First-principles data

crystal	symmetry	case	theory	result
stannite CuZn2InS4	-	Li_In	r2SCAN, against HSE06's band edges	deepest defect energy level (above the VBM or below the CBM, whichever is closer) 0.79 eV; defect emission peak energy 1.12 eV; classical capture barrier 2.39 eV
monoclinic HfS3	P21/m, No. 11	P_S	r2SCAN+rVV10, against HSE06's band edges	deepest defect energy level (above the VBM or below the CBM, whichever is closer) 0.96 eV; donor transition level below the conduction band minimum 0.96 eV; acceptor energy level E_A measured from the top of the valence band 1.25 eV; classical capture barrier 0.87 eV; acceptor PL peak energy 0.98 eV